DFT results

With r2SCAN, we obtain for NaSmS$_2$ [R-3m] a frequency of the highest phonon mode of 308 cm^-1, a highest LO phonon frequency at Γ of 308 cm^-1, a centroid of the phonon DOS of 173 cm^-1, a first-moment Debye temperature of 332 K, a largest gap in the vibrational density of states (VDOS) of 0 cm^-1 and a zero-point vibrational energy (ZPVE) of 32.2 meV atom⁻¹. With HSE06, we obtain for K3Se2S [P-62m] a theoretical lowest direct bandgap of 2.23 eV. With r²SCAN+rVV10, we obtain for C$_{18}$H$_{15}$ISn [P-1] an energy above the convex hull of 195 meV atom⁻¹, a cohesion energy of 5.07 eV per atom, a D$_{calc}$ of 1.97 g/cc and a formation energy with SOC of 0.035 eV per atom. With r2SCAN, we obtain for Y$_2$Ni$_3$IrGe$_4$ [P-4m2] a ⟨V$_{Bader}$⟩(Y) of 14.9 Å^3, a ⟨V$_{Bader}$⟩(Ni) of 14.3 Å^3, a ⟨V$_{Bader}$⟩(Ir) of 21.7 Å^3 and a ⟨V$_{Bader}$⟩(Ge) of 16.8 Å^3. With r²SCAN+rVV10 with HSE06 band edges, we obtain for N on Se's site in Rb2Sb2Se3S [P1] (site 1a at 0.8 0.63 0.46, in the growth that favours it most) (remark: further charges may be stable) a formation energy (charge 0, Fermi level at VBM) of 2.85 eV and a formation energy (charge -1, Fermi level at VBM) of 3.73 eV. With r2SCAN, we obtain for Fe$_2$CoSi [P4mm] an imaginary part of the interband dielectric function at 3 eV of 19 and an imaginary part of the interband dielectric function at 5 eV of 7.7. Calculations on Co substituting for Fe (3-fold site) in Fe5B2Si [I4/mcm] (1 in 20) with PBEsol (remark: doubtful: it relaxed to a cell whose proportions differ from the given one's by over 8%) yield a substitution energy of 0.1 eV. Calculations on Sr$_3$Ag$_2$Ga$_7$ [R-3m] with r2SCAN yield an unscreened Drude ħω_p of 5.22 eV, a lowest bare plasma energy over all polarisations of 4.31 eV, a lowest plasmon frequency of 11.98 eV, a −Re(ε)/Im(ε) at a wavelength of 633 nm of 0.61, an opaque-surface solar absorptance α$_{sol}$ of 30 % and a luminous transmittance of a 10 nm thick film of 25 %. Calculations on the (010) VCr$_5$ surface [Cmmm] (12.0 Å film) with r²SCAN+rVV10 yield a DOS near E$_F$ (about ±0.2 eV) of 0.724 states/eV per atom. Calculations on monosodium phosphoramidate (NaPO$_3$NH$_3$) [P6$_3$] with r2SCAN yield a first moment of the normalized sodium partial phonon density of states of 190 cm^-1, a first moment of the normalized phosphorus partial phonon density of states of 618 cm^-1, a first moment of the normalized oxygen partial phonon density of states of 484 cm^-1, a first moment of the normalized nitrogen partial phonon density of states of 697 cm^-1 and a first moment of the normalized hydrogen partial phonon density of states of 1748 cm^-1. Calculations on BaAlGe [P-6m2] with r2SCAN yield an average linear thermal expansion coefficient at room temperature of 19.3 ppm/K, a thermodynamic Gruneisen parameter (300 K) of 1.92, a (∂P/∂T)_V at room temperature of 2.7 MPa/K, a relative volume increase due to zero-point motion of 0.47 % of volume, a mean atomic volume V$_{at}$ (T = 300 K) of 29.01 Å³ per atom and a crystal density (300 K) of 4.52 g/cc. Calculations on ZnFeAs$_2$O$_7$ [P2$_1$/c] with r²SCAN+U yield an energy above the convex hull of 19 meV atom⁻¹ and a D$_{calc}$ of 4.70 g/cc.